According to r2SCAN, C4CoSc3 (Immm, no. 71) has a highest mode slope of 5.1 cm-1/GPa, a highest mode Gruneisen parameter of 0.88, a least Gruneisen parameter of modes from 50 cm-1 of 0.56 and a bulk modulus of 182 GPa.

At the r2SCAN level, BaO7Si2Zn2 (Cmcm, no. 63) shows a highest mode slope of 5.6 cm-1/GPa, a highest mode Gruneisen parameter of 0.49, a least Gruneisen parameter of modes from 50 cm-1 of -5.3 and a bulk modulus of 90 GPa.

At the r2SCAN level, D03 Co3Fe shows a highest mode slope of 2.2 cm-1/GPa, a highest mode Gruneisen parameter of 1.71, a least Gruneisen parameter of modes from 50 cm-1 of 1.69 and a bulk modulus of 201 GPa.

According to r2SCAN+rVV10, Ag3SbSe4 (I-42m, no. 121) has a highest mode slope of 4.7 cm-1/GPa, a highest mode Gruneisen parameter of 1.07, a least Gruneisen parameter of modes from 50 cm-1 of -0.2 and a bulk modulus of 52 GPa.

According to r2SCAN, Ir2Si2Y (I4/mmm, no. 139) has a highest mode slope of 5.0 cm-1/GPa, a highest mode Gruneisen parameter of 1.95, a least Gruneisen parameter of modes from 50 cm-1 of 1.21 and a bulk modulus of 188 GPa.

According to r2SCAN, trimanganese carbide (Pnma, no. 62) has a highest mode slope of 5.0 cm-1/GPa, a highest mode Gruneisen parameter of 0.97, a least Gruneisen parameter of modes from 50 cm-1 of 0.19 and a bulk modulus of 112 GPa.

According to r2SCAN, Sc2Al (P63/mmc) has a highest mode slope of 5.7 cm-1/GPa, a highest mode Gruneisen parameter of 1.35, a least Gruneisen parameter of modes from 50 cm-1 of -0.2 and a bulk modulus of 73 GPa.

According to r2SCAN, SrAgF4 (I4/mcm) has a highest mode slope of 6.2 cm-1/GPa, a highest mode Gruneisen parameter of 0.94, a least Gruneisen parameter of modes from 50 cm-1 of -1.1 and a bulk modulus of 67 GPa.

At the r2SCAN level, Ca2GePd3 (R-3m, no. 166) shows a highest mode slope of 6.3 cm-1/GPa, a highest mode Gruneisen parameter of 2.63, a least Gruneisen parameter of modes from 50 cm-1 of 0.9 and a bulk modulus of 99 GPa.

According to r2SCAN, PtSi2 (Pnnm, no. 58) has a highest mode slope of 4.2 cm-1/GPa, a highest mode Gruneisen parameter of 1.42, a least Gruneisen parameter of modes from 50 cm-1 of -1.0 and a bulk modulus of 154 GPa.

According to r2SCAN, ditantalum carbide (Pbcn, no. 60) has a highest mode slope of 3.6 cm-1/GPa, a highest mode Gruneisen parameter of 1.40, a least Gruneisen parameter of modes from 50 cm-1 of 0.6 and a bulk modulus of 281 GPa.

At the r2SCAN+U level, Ni4O8Sr (R-3m, no. 166) shows a highest mode slope of 2.7 cm-1/GPa, a highest mode Gruneisen parameter of 0.40, a least Gruneisen parameter of modes from 50 cm-1 of -0.09 and a bulk modulus of 97 GPa.